Calculated properties

Q: What does r2SCAN+rVV10 give for Ga2CsSbSe2 [No. 115]?
A: The total spin moment is 0.00 μB per formula unit.

Task: estimate the LDA result for cubic CoSe2 [Pa-3].
Answer: total spin moment 0.00 μB per formula unit

Q: What does HSE06+D3 give for MnCu6La4S10 [No. 2] (remark: D3 may have made this false; in its own antiferromagnetic order)?
A: The total spin moment is 0.00 μB per formula unit.

Task: estimate the PBE result for FeInO3 [No. 148].
Answer: total spin moment 0.00 μB per formula unit

Q: What does r2SCAN give for Zr3Co8Cu [R-3m] (remark: the magnetic order is undecided)?
A: The total spin moment is 0.00 μB per formula unit.

Task: estimate the HSE06 result for NiPdF6 [No. 148].
Answer: total spin moment 2.0 μB per formula unit

Q: What does r2SCAN give for CoTh3Te2 [C2/m]?
A: The total spin moment is 0.00 μB per formula unit.

Q: What does PBE give for Mn4GeS8 [No. 216]?
A: The total spin moment is 3.96 μB per formula unit.

Task: estimate the r2SCAN+rVV10 result for dihafnium sulfide [No. 194].
Answer: total spin moment 0.00 μB per formula unit

Q: What does B3LYP give for Cd3ZnTe4 [I-42m]?
A: The total spin moment is 0.00 μB per formula unit.

Q: What does r2SCAN give for AuCuNiPt3Co2 [No. 2] (remark: another spin order may be lower)?
A: The total spin moment is 5.40 μB per formula unit.

Task: estimate the r2SCAN result for Au8MnTi3 [No. 71] (remark: another spin order may be lower).
Answer: total spin moment 5.63 μB per formula unit

Q: What does MS2 give for Fe2RuScO6 [No. 146] (remark: another spin order may be lower)?
A: The total spin moment is 1.0 μB per formula unit.

Q: What does r2SCAN+rVV10 give for PuSc2K2S6 [No. 12]?
A: The total spin moment is 4.00 μB per formula unit.

Task: estimate the r2SCAN+D4 result for zirconium dichloride [No. 194].
Answer: total spin moment 0.00 μB per formula unit

Q: What does r2SCAN give for Fe10ZrLa [No. 47]?
A: The total spin moment is 23.63 μB per formula unit.

Task: estimate the PBEsol result for PbFe2Si [No. 123] (remark: another spin order may be lower).
Answer: total spin moment 3.38 μB per formula unit

Q: What does r2SCAN give for FeCuK4S4 [No. 23]?
A: The total spin moment is 0.00 μB per formula unit.

Task: estimate the r2SCAN result for PdRuMoO6 [P-1] (remark: the magnetic order is undecided).
Answer: total spin moment 1.99 μB per formula unit

Q: What does r2SCAN+rVV10 give for In4HgMgSe8 [No. 216]?
A: The total spin moment is 0.00 μB per formula unit.

Task: estimate the r2SCAN+rVV10 result for Li2GeF6 [P42/mnm].
Answer: total spin moment 0.00 μB per formula unit

Task: estimate the HSE12s result for RuCo6Ni [P4/mmm] (remark: doubtful: the cell isn't fully relaxed; another spin order may be lower).
Answer: total spin moment 15.61 μB per formula unit

Task: estimate the r2SCAN result for CoFe3B4 [No. 38].
Answer: total spin moment 6.2 μB per formula unit

Task: estimate the r2SCAN+U result for Ni3ZnMgO8 [No. 160].
Answer: total spin moment 0.00 μB per formula unit

Q: What does r2SCAN give for AuPdSb2 [No. 164]?
A: The total spin moment is 0.00 μB per formula unit.

Q: What does PBEsol give for CoNiCu [Imm2] (remark: another spin order may be lower)?
A: The total spin moment is 2.23 μB per formula unit.

Task: estimate the PBE+U result for Ni2Na14O9 [No. 147] (remark: another spin order may be lower).
Answer: total spin moment 4.0 μB per formula unit

Q: What does r2SCAN+rVV10 give for francium oxide [No. 227]?
A: The total spin moment is 0.00 μB per formula unit.

Q: What does r2SCAN+D4 give for Nb2CSe2 [No. 164]?
A: The total spin moment is 0.00 μB per formula unit.

Q: What does r2SCAN give for RuNbK2O6 [No. 123] (remark: other calculations of this phase find no net moment)?
A: The total spin moment is 2.77 μB per formula unit.

Task: estimate the r2SCAN result for Co4Ni4LaCa7N8 [No. 25].
Answer: total spin moment 3.01 μB per formula unit

Q: What does r2SCAN give for V4O5(AsO4)2 [P1]?
A: The total spin moment is 0.00 μB per formula unit.